Computed values

ZrAg2 in P6/mmm by DFT (r2SCAN) → conventional cell volume (3 atoms) 55.86 Å³
HfTeF2 in R3m by PBEsol+D3(BJ)+SOC → conventional cell volume (hexagonal axes) 187.0 Å³, number of formula units Z 3, volume per atom 15.59 Å³
FeTaO<sub>4</sub> in F222, #22 by PET-OMat-S (machine-learned potential) → conventional cell volume (Z = 4) 307.3 Å³
PtPdS<sub>4</sub> in P2<sub>1</sub>/c, #14 by rVV10 → conventional cell volume 244.4 Å³, number of formula units Z 2
PSeCl in P2<sub>1</sub>/m, #11 by rev-vdW-DF2 → conventional cell volume (Z = 2) 136.6 Å³, volume per atom 22.76 Å³
BaTiO3 in Amm2 by DFT (PBE) → conventional cell volume (Z = 2) 136.9 Å³
Ca<sub>3</sub>Zn<sub>3</sub>Te<sub>2</sub>O<sub>12</sub> garnet by r2SCANh → conventional cell volume (160 atoms) 1976 Å³, volume per atom 12.35 Å³
BePt<sub>2</sub>S<sub>3</sub> in I-4m2, #119 by DFT (r2SCAN) → conventional cell volume 207.8 Å³, number of atoms in the cell 12, volume per atom 17.32 Å³
CaBi2Te4 in R-3m by vdW-DF3-opt2 → conventional cell volume (hexagonal axes) 714.8 Å³, number of formula units Z 3
CaPt<sub>5</sub> in P6/mmm, #191 by MACE-MPA-0 (machine-learned potential) → conventional cell volume (Z = 1) 111.9 Å³
AcOsN<sub>2</sub> in P4/mmm, #123 by DFT (r2SCAN) → conventional cell volume (Z = 1) 61.20 Å³
NaLaHgSe<sub>3</sub> in R3m, #160 by r2SCAN+rVV10 → conventional cell volume (hexagonal axes) 513.4 Å³, number of formula units Z 3, volume per atom 28.52 Å³
TaBe<sub>2</sub>B<sub>6</sub> in P6<sub>3</sub>/mmc, #194 by DFT (r2SCAN) → conventional cell volume 146.5 Å³, number of atoms in the cell 18
AuCu<sub>2</sub>AsSe<sub>4</sub> in P-42m, #111 by PBE+D4 → conventional cell volume 183.4 Å³, number of atoms in the cell 8
D023 TiAl3 in I4/mmm by DFT (r2SCAN) → conventional cell volume 248.7 Å³, number of formula units Z 4
LaYSi2O7 in C2 by DFT (r2SCAN) → conventional cell volume 302.3 Å³, number of formula units Z 2
ZnHfBi in P4/nmm, #129 by DFT (r2SCAN) → conventional cell volume (Z = 2) 133.7 Å³
In<sub>2</sub>CoNiSb<sub>2</sub> in R3m, #160 by PET-OMat-S (machine-learned potential) → conventional cell volume (hexagonal axes, Z = 3) 363.2 Å³
Sb in Cmmm, #65 by DFT (PBEsol) → conventional cell volume (2 atoms) 57.46 Å³
defect chalcopyrite ZnGa<sub>2</sub>Se<sub>4</sub> in I-4, #82 by rev-vdW-DF2 → conventional cell volume (14 atoms) 338.9 Å³, volume per atom 24.21 Å³
Rb<sub>2</sub>TeCl<sub>6</sub> in Fm-3m, #225 by DFT (PBEsol) → conventional cell volume (36 atoms) 1072 Å³, volume per atom 29.78 Å³
TaSnSe<sub>2</sub> in P6<sub>3</sub>/mmc, #194 by SevenNet-l3i5 (machine-learned potential) → conventional cell volume (Z = 2) 191.3 Å³, volume per atom 23.92 Å³
Ba<sub>3</sub>VBS<sub>7</sub> in Pnma, #62 by r2SCAN+rVV10 → conventional cell volume 1238 Å³, number of formula units Z 4
CsRbLi<sub>4</sub>Sb<sub>2</sub> in Pmm2, #25 by DFT (r2SCAN) → conventional cell volume 247.8 Å³, number of formula units Z 1
alpha-quartz SiO<sub>2</sub> by Tersoff (force field) → conventional cell volume (Z = 3) 123.6 Å³
OsZn<sub>2</sub>H<sub>6</sub> in Fm-3m, #225 by r2SCAN+rVV10 → conventional cell volume 272.2 Å³, number of atoms in the cell 36
YScGaN<sub>3</sub> in P3m1, #156 by PET-OMat-S (machine-learned potential) → conventional cell volume (Z = 1) 71.94 Å³
MoNiRh in Imm2, #44 by DFT (r2SCAN) → conventional cell volume 79.20 Å³, number of atoms in the cell 6, volume per atom 13.20 Å³
Al6P3As2Sb in P-4m2 by GFN1-xTB (tight binding) → conventional cell volume 263.1 Å³, number of atoms in the cell 12
LaPd<sub>2</sub>B<sub>2</sub>C in I4/mmm, #139 by DFT (PBEsol) → conventional cell volume 157.3 Å³, number of atoms in the cell 12
KLiS in P4/nmm, #129 by HSEsol → conventional cell volume (Z = 2) 125.3 Å³
In<sub>5</sub>As<sub>4</sub>Sb in R3m, #160 by DFT (PBEsol) → conventional cell volume (hexagonal axes, 30 atoms) 883.4 Å³